Computed values

r²SCAN gives orthorhombic WSiO5 (Pnma, No. 62) a net moment of 0.00 μB per formula unit.
r²SCAN predicts that tetragonal Fe6PtInN (I-4m2, No. 119) (remark: the magnetic order is undecided) has a net moment of 0.00 μB per formula unit.
r²SCAN gives orthorhombic CaMnO2 (Amm2, No. 38) a net moment of 0.00 μB per formula unit.
r2SCAN+U gives tetragonal CuNiRhF6 (P4_2nm, No. 102) a net moment of 2.00 μB per formula unit.
r²SCAN gives NiRhSn4 (I422) a net moment of 0.00 μB per formula unit.
HSE06 predicts that Ag2AuIrS4 (Pbam) has a net moment of 0.00 μB per formula unit.
HSEsol predicts that tetragonal KLiCdS2 (I-4m2, No. 119) has a net moment of 0.00 μB per formula unit.
r²SCAN predicts that Ag2HgGeS4 (Pc) has a net moment of 0.00 μB per formula unit.
PBE predicts that K2NiF4-type distrontium ruthenate has a net moment of 0.37 μB per formula unit.
r²SCAN gives monoclinic Zr3BSe3 (P2_1/m, No. 11) a net moment of 0.00 μB per formula unit.
r2SCAN+rVV10 gives Pd6Ge2S (P-62m) a net moment of 0.00 μB per formula unit.
PBE predicts that ZrGeTe (Cmcm) has a net moment of 0.00 μB per formula unit.
rev-vdW-DF2 predicts that paraelectric antimony sulfide iodide has a net moment of 0.00 μB per formula unit.
r2SCAN+U gives Pb2Mn2CrO9 (P-1) (remark: the magnetic order is undecided) a net moment of 6.00 μB per formula unit.
r²SCAN gives orthorhombic Cs2AgNbS4 (Fddd, No. 70) a net moment of 0.00 μB per formula unit.
r²SCAN gives orthorhombic Nb3SiC (Cmcm, No. 63) a net moment of 0.00 μB per formula unit.